Simulation summary

| compound | symmetry | functional | remark | result |
|---|---|---|---|---|
| V2Ni3 | I4/mmm | HSE06 hybrid DFT | - | lowest zone-center optical phonon frequency (negative if imaginary) 120.3 cm⁻¹ |
| Lu3TiSn2N2 | P3m1 | PET-OMat-S (machine-learned potential) | - | atomic volume 18.0 A^3/atom |
| Mg3HfCo8 | P3m1 | N12 | - | N(E) within ~0.4 eV of EF 1.223 states/eV per atom; spin polarisation near the Fermi level -39.52 %; largest atomic spin magnetic moment 1.134 μB |
| YScS3 | Pnma | r2SCAN meta-GGA | without LO-TO splitting | ω_max(Γ) 394 cm⁻¹ |
| Cu6CoO8 | Fm-3m | HSE06 hybrid DFT | - | largest magnitude of the magnetisation integrated over one Co-centred atomic sphere 2.65 μB; largest magnitude of the magnetisation integrated over one Cu-centred atomic sphere 0.68 μB; largest magnitude of the magnetisation integrated over one O-centred atomic sphere 0.11 μB |
| SiS3 | Cm | r²SCAN+rVV10 | - | atomic volume 23.9 A^3/atom |
| ZnAsF5 | C2/c | r2SCAN meta-GGA | - | root-mean-square displacement of fluorine atoms along a at 298 K 0.150 Å; rms displacement u_rms of F along [010] at T = 298 K 0.149 Å; square root of the c-axis mean-square displacement (MSD) of F at 298 K 0.140 Å |
| I4/m Ba2CaWO6(001) on F-43m InP(100), fit 2 | - | r²SCAN+rVV10 with HSE06 band edges | - | valence-band edge of Ba2CaWO6 above that of InP -2.27 eV; conduction-band edge of Ba2CaWO6 above that of InP 0.588 eV |